| Compound | Space group | Case | Method | Remark | Result |
|---|---|---|---|---|---|
| C4 Nb1 Ta1 Ti2 | Pmm2 | - | MACE-MPA-0 (machine-learned potential) | - | min. optical phonon freq. at Γ (imag. as negative) 139.7 cm⁻¹ |
| a-SiO$_2$–CaO (54 mol% SiO$_2$, 46 mol% CaO) | - | - | r2SCAN+rVV10 | a learned potential made the glass | mass per unit volume 2.786 g/cm^3; E 73.385 GPa; average cation coordination number 5.004; average bond length 2.060 Å; E$_{form}$ -3.200 eV/atom |
| Bi2 Cd1 Rb2 Zn1 | P$\bar{6}$m2 | - | r²SCAN | - | computed energy band gap 0.0 eV |
| Cr3 Mn3 Nb2 O16 | P1 | - | r2SCAN+U | - | single-crystal elastic constant C45 -1.5 GPa; single-crystal elastic constant C46 1.2 GPa; single-crystal elastic constant C56 2.8 GPa |
| Sr6ScAl(BO3)6 | R-3 | electrons | r2SCAN+SOC | The electrons are so heavy that they may hop rather than move in bands, which the calculation assumes | (PF/τ)_max (300 K) 1.8 ×10¹⁰ W/(m K² s); (PF/τ)_max (600 K) 1.1 ×10¹⁰ W/(m K² s); (PF/τ)_max (900 K) 0.86 ×10¹⁰ W/(m K² s) |
| Au2 In3 | P6$_3$/mmc | - | r²SCAN | - | width of the hyperbolic frequency range 0.00 eV; avg. Im ε$_{inter}$ for λ from 800 to 2500 nm 49 |
| FeGeSbO6 | P42nm | - | r2SCAN+U | - | separation of the two highest valence bands in the VBM spin channel 0.26 eV |
| Ag2 Hg1 O4 Si1 | Fmm2 | free holes | r2SCAN+SOC | The undoped crystal's own electrons and holes change the coefficient by 10 μV/K or more up to 10²⁰ per cm³ at 300 K, up to 10²¹ at 600 K and up to 10²¹ at 900 K, and the second set's often at heavier doping and lower temperature too. Those values, of which some even have their sign reversed, hang on the gap, and on giving electrons and holes the same relaxation time. r2SCAN usually makes a gap too narrow. HSE06 gives these bands a gap of 1.09 eV | 900 K Seebeck coefficient when doped to 1e+18 carriers per cubic centimeter -90 μV K⁻¹; 900 K Seebeck coefficient when doped to 1e+19 carriers per cubic centimeter -88 μV K⁻¹; 900 K Seebeck coefficient when doped to 1e+20 carriers per cubic centimeter -62 μV K⁻¹; 900 K Seebeck coefficient when doped to 1e+21 carriers per cubic centimeter 137 μV K⁻¹ |